DFT results

the MgF$_2$(110)/ZnTe(110) interface was studied in r²SCAN+rVV10, where its work per unit area to separate the interface into two free surfaces equals 0.213 J m⁻², its closest atomic contact across the interface equals 2.28 angstrom and its dipole-induced potential shift at the interface equals -0.243 eV.
Within r²SCAN, tetragonal HfZr$_4$N$_4$ (No. 87) is found to have a calculated E$_{gap}$ with SO coupling of 0.00 eV.
monoclinic MnSn$_3$S$_6$ (No. 11) was studied in r²SCAN, where its second-order elastic constant C$_{46}$ equals -6.7 GPa.
Within r²SCAN+rVV10, monoclinic La$_6$AsP$_2$Se$_3$ (No. 12) is found to have a principal EFG component V$_{zz}$ at the As site of 1.15 ×10²¹ V/m², an asymmetry parameter of the electric field gradient at As of 0.13, an absolute value of the nuclear quadrupole coupling constant of arsenic of 8.68 MHz, a highest zero-field quadrupole resonance frequency of the As nuclei of 4.35 MHz, a principal EFG component V$_{zz}$ at the P site of 0.45 ×10²¹ V/m² and an asymmetry parameter of the electric field gradient at P of 0.10.
Within r²SCAN, the 119Sn Mössbauer spectrum of Rh4PtZn2Sn (P4/mmm) is found to have a Sn isomer shift relative to CaSnO$_3$ or SnO$_2$ of 1.29 mm/s, a Mössbauer quadrupole splitting of tin of -0.08 mm/s, a principal EFG component V$_{zz}$ at the Sn site of 0.96 ×10²¹ V/m² and an asymmetry parameter of the electric field gradient at Sn of 0.00.
Within r²SCAN, orthorhombic La$_3$BO$_3$N$_2$ (No. 62) is found to have a phonon contribution to the Helmholtz free energy (T = 50 K) of 67 meV/atom, a phonon contribution to the Helmholtz free energy (T = 100 K) of 65 meV/atom, a phonon contribution to the Helmholtz free energy (T = 200 K) of 54 meV/atom, a phonon contribution to the Helmholtz free energy (T = 298 K) of 35 meV/atom, a phonon contribution to the Helmholtz free energy (T = 600 K) of -60 meV/atom and a phonon contribution to the Helmholtz free energy (T = 1000 K) of -240 meV/atom.
Within r²SCAN, the (001) tetragonal LaRh$_2$Si$_2$ surface (No. 139) (Si termination above 2 Rh and, on the other side, La termination above Si) is found to have a γ$_{avg}$ of 1.36 J m⁻² and a mean direction-averaged surface stress (tensile positive) of 0.8 N/m.
Within r²SCAN, tetragonal MnGe$_2$O$_6$ (No. 136) is found to have a ΔH$_f$ of -1.88 eV per atom.
Within HSE06+SOC, negative charge carriers (e⁻) in trigonal RbGeIO$_6$ (No. 149) is found to have a S at carrier concentration 1e+18 cm⁻³ and T = 900 K of -585 μV K⁻¹, a S at carrier concentration 1e+19 cm⁻³ and T = 900 K of -388 μV K⁻¹, a S at carrier concentration 1e+20 cm⁻³ and T = 900 K of -201 μV K⁻¹ and a S at carrier concentration 1e+21 cm⁻³ and T = 900 K of -64 μV K⁻¹.
Within r²SCAN, tetragonal TiRh$_2$Zn (No. 123) is found to have a (ρλ)_max (worst transport axis) of 106 ×10⁻¹⁶ Ω m².
cubic CrMn$_2$Ru (No. 225) (on the lattice of CrMn2Ni) was studied in r²SCAN (remark: doubtful: a control may not isolate what it is meant to, or may not be quite as described), where its lowest optical phonon frequency at Γ (imaginary shown as negative) equals 173.0 cm^-1.
tetragonal Mo$_5$As$_4$ (No. 87) was studied in r²SCAN, where its pressure coefficient of the highest-frequency mode equals 3.1 cm-1/GPa, its −∂ln ν/∂ln V for the topmost phonon mode equals 1.52, its minimum mode Grüneisen parameter γ$_{min}$ (ω ≥ 50 cm-1) equals 0.1 and its modulus of volume elasticity equals 161 GPa.
orthorhombic Zr$_2$Rh$_5$Ge (No. 55) was studied in r²SCAN, where its average Zr Bader charge equals 1.75 e, its average Rh Bader charge equals -0.73 e and its average Ge Bader charge equals 0.13 e.
Within vdW-DF-cx, monoclinic Ag$_2$CdSiSe$_2$S$_2$ (No. 5) is found to have a ρ of 5.15 g/cm^3 and an energy relative to competing phases of 47 meV/atom.
Within r²SCAN+rVV10, monoclinic C$_8$H$_5$NiS$_3$Se$_2$ (No. 4) is found to have a magnetic moment per atom of 0.00 μB per atom.
Rb2LaBiTe4 (P2/m) was studied in r²SCAN+rVV10, where its ΔH$_f$ equals -1.23 eV per atom.
Within r²SCAN, KLi6BiO6 (R-3m) (at 300 K) is found to have a median free path of the heat carriers of 46 nm, a median group speed of heat-conducting phonon modes of 3.1 km s⁻¹ and a median lifetime of heat-carrying phonons of 16 ps.
Within r²SCAN, the (10-10) hexagonal HfTiGe surface (No. 189) (18.2 Å film) is found to have a work function of 3.85 eV.
Within r²SCAN+rVV10, Sr2HgI4 (R-3m) is found to have a cell volume per atom of 45.0 Å³/atom.
Within r²SCAN+rVV10 shifted to the HSE06 gap, C26H24Br2CoN4O8 (P-1) is found to have a refractive index n (λ → ∞) of 1.72, an electronic part of the relative permittivity (ε$_{el}$) of 2.97, a real refractive index (589 nm) of 1.76, a long-wavelength birefringence of 0.235, a birefringence value (Δn) at λ = 589 nm of 0.258 and an Abbe number (ν$_d$) of 26.
monoclinic KNa$_3$WO$_5$ (No. 12) was studied in r²SCAN, where its second-order elastic constant C$_{11}$ equals 93.3 GPa, its second-order elastic constant C$_{12}$ equals 39.7 GPa, its second-order elastic constant C$_{13}$ equals 30.8 GPa, its second-order elastic constant C$_{22}$ equals 78.6 GPa, its second-order elastic constant C$_{23}$ equals 45.5 GPa and its second-order elastic constant C$_{33}$ equals 88.4 GPa.
Sr2ZnO3 (Immm) was studied in HSE06 (remark: without LO-TO splitting), where its highest phonon wavenumber at q = 0 (without LO–TO splitting) equals 539 cm^-1.
trigonal BiHfSbO$_6$ (No. 163) was studied in r²SCAN, where its electron effective mass equals 0.48 mₑ.
Within r²SCAN+rVV10, Y8GeTe4Se3 (R-3m) is found to have an unscreened Drude plasma energy of 3.25 eV, an unscreened plasma energy (minimum over polarisation directions) of 2.48 eV, a lowest-energy plasmon of 16.24 eV, a solar absorptance at zero transmittance of 54 %, a light transmittance τ$_v$ of a 10 nm layer of 56 % and an energy width ΔE of the hyperbolic window of 0.50 eV.